First-principles data

[r2SCAN] Sc2SnO5 [Cmc21]: wavenumber of the lowest-lying optical phonon at the Brillouin zone centre (negative if imaginary) = -127.2 cm^-1
[r2SCAN] AlGeW [F222]: heat of formation = -0.04 eV atom⁻¹
[r2SCAN] MoP0.767C0.233 [P-6m2], configurationally random alloy: heat of formation = -0.46 eV atom⁻¹
[r2SCAN] Hf3Pd6TiZr2 [Cmm2]: crystal density = 10.83 g/cm³, average nearest-neighbour interatomic distance = 2.712 Å, a-axis lattice constant = 4.796 Å, unit-cell parameter b = 14.40 Å, unit cell dimension c = 6.235 Å, mean bond length between the Pd site and its 14 nearest neighbours = 3.028 Å
[r2SCAN] AuO6Pd3 [Cmmm]: density of states at the Fermi level with spin-orbit coupling = 0.26 per eV per atom
[r2SCAN+SOC] AlPS4 [P-42c], free holes: thermopower S with 1e+18 carriers/cm³ at 600 K = 690 μV K⁻¹, thermopower S with 1e+19 carriers/cm³ at 600 K = 492 μV K⁻¹, thermopower S with 1e+20 carriers/cm³ at 600 K = 300 μV K⁻¹, thermopower S with 1e+21 carriers/cm³ at 600 K = 132 μV K⁻¹
[r2SCAN+U] MnO5Sr2Y [Cmc21]: P_s = 49.8 μC cm⁻², upper bound on the polarization switching barrier = 101 meV/atom
[PET-OMat-S (machine-learned potential)] Co4NbRh [F-43m]: Voigt–Reuss–Hill shear modulus = 85.24 GPa, Hill-averaged Young's modulus = 223.4 GPa, c11 = 307.9 GPa, c12 = 140.8 GPa, c44 = 86.37 GPa, highest Γ-point phonon frequency of the simulation cell = 357.2 cm^-1
[HSE06] Cs3Y3ZrS8 [R-3m]: calculated lowest direct bandgap = 2.70 eV, calculated E_g^SOC = 2.67 eV
[LDA] Ge4SiTa3 [P-43m]: electronic DOS in a window of about ±0.4 eV centered on the Fermi energy = 0.778 states/eV per atom
[r2SCAN] Nd3CoGaS7 [P63]: electric field gradient V_zz at Co = -9.70 ×10²¹ V/m², η of the EFG at Co = 0.36, magnitude of e²qQ/h at the Co site = 98.5 MHz, highest ν_NQR(Co) = 20.8 MHz, electric field gradient V_zz at Ga = -0.32 ×10²¹ V/m², η of the EFG at Ga = 0.21
[r2SCAN+rVV10] Tl3Pu2HfSe6 [C2/m]: ⟨q_Bader⟩(Tl) = 0.55 e, ⟨q_Bader⟩(Pu) = 1.60 e, ⟨q_Bader⟩(Hf) = 2.05 e, ⟨q_Bader⟩(Se) = -1.15 e
[HSE06] CdIn4S4Se4Zn [F-43m]: calculated lowest direct bandgap = 1.84 eV
[r2SCAN+rVV10] BiCa2Sn2 [P4/mbm]: density of electronic states at ε_F = 0.23 per eV per atom
[r2SCAN] BaCrP2Ru [I-4m2]: Ba 5d PDOS at E_F (states/eV/Ba atom) = 0.27, Cr 3d PDOS at E_F (states/eV/Cr atom) = 0.43, Ru 4d PDOS at E_F (states/eV/Ru atom) = 0.58, P 3p PDOS at E_F (states/eV/P atom) = 0.19
[r2SCAN] Sc7Sn3 [Immm]: mean atomic volume = 22.9 Å³ per atom
[r2SCAN+rVV10] C10H19NO6 [P1]: stiffness coefficient c45 = 4.1 GPa, stiffness coefficient c46 = 1.7 GPa, stiffness coefficient c56 = 0.6 GPa
[r2SCAN with HSE06 band edges] BLi3N2 [P21/c], sulfur at the nitrogen position, 4e (0.49, 0.2, 0.13): (+/0) donor level above the valence band = 3.18 eV, (+/0) donor level below the conduction band = 1.52 eV, (0/-) acceptor level above the valence band = 3.51 eV, (0/-) acceptor level below the conduction band = 1.19 eV
[r2SCAN] Al4HfLaNi2 [Amm2]: magnitude of e²qQ/h at the Hf site = 1776 MHz, highest ν_NQR(Hf) = 375 MHz
[r2SCAN] SrAg2Al10 [Fmmm]: hyperbolic window width = 0.00 eV, absorptive part ε_2 of the interband dielectric function averaged from 800 to 2500 nm = 78
[PBEsol] BiLi3Se4 [I-42m]: calculated direct gap E_g,dir = 0.667 eV
[r2SCAN] TiVWAl [F-43m]: shear elastic modulus = 82.2 GPa, E-modulus = 212 GPa, negative ratio of transverse to axial strain = 0.29, crystal density = 8.49 g/cm³, bulk modulus (K) = 168 GPa, universal elastic anisotropy (A_U) = 0.55
[r2SCAN] ordered Hf0.875Ti0.125O2 [P1], T/K = 600: 100 × F_cubic/F_harmonic at classical thermal displacements = 17, percent of heat-carrying phonon scattering due to four-phonon processes = 14, percentage of lattice thermal conductivity from wave-like tunnelling = 36
[r2SCAN] AuF4Na [I4/mcm]: B/G ratio = 1.94, longitudinal elastic wave velocity (v_l) = 3.33 km s⁻¹, v_t = 1.84 km s⁻¹, Debye sound velocity v_D = 2.05 km s⁻¹, characteristic Debye temperature Θ = 255 K, minimum lattice thermal conductivity = 0.68 W/(m·K)
[r2SCAN] AsBaPRh2 [Cmcm]: electric field gradient V_zz at Ba = -8.38 ×10²¹ V/m², η of the EFG at Ba = 0.03, magnitude of e²qQ/h at the Ba site = 47.8 MHz, highest ν_NQR(Ba) = 23.9 MHz, electric field gradient V_zz at Rh = 4.12 ×10²¹ V/m², η of the EFG at Rh = 0.89
[r2SCAN] AlAu3Cu4 [Immm]: density of electronic states at ε_F = 0.24 per eV per atom
[r2SCAN] SrGa3Sn [Imm2]: stiffness coefficient c44 = 28.0 GPa, stiffness coefficient c55 = 37.7 GPa, stiffness coefficient c66 = 18.3 GPa
[r2SCAN with HSE06 band edges] CrVO4-type InO4P, indium-site vacancy (remark: further charges may be stable): no. of unpaired electrons for defect charge -1 = 2, no. of unpaired electrons for defect charge -2 = 1, no. of unpaired electrons for defect charge -3 = 0.00
[r2SCAN] Ag3La4Pt [P4/mmm]: Drude plasma frequency = 4.40 eV, √⟨v_F²⟩ = 4.76 ×10⁵ m/s, product of resistivity and mean free path = 13.0 ×10⁻¹⁶ Ω m², ω_p,min = 4.02 eV, largest principal plasma frequency = 4.57 eV, figure of merit ρλ along the optimal transport axis = 11.9 ×10⁻¹⁶ Ω m²
[PBEsol] ordered Li2S0.5Se0.5 [P4/mmm]: ε_s = 7.9
[r2SCAN] ZrS2 [P21/m]: single-axis rms displacement u_rms (Zr, 298 K) = 0.079 Å, single-axis rms displacement u_rms (S, 298 K) = 0.084 Å
[r2SCAN] BaBi2Ni2 [C2/m]: distance between the nearest nickel and bismuth atoms = 2.59 Å, distance between the nearest barium and nickel atoms = 3.33 Å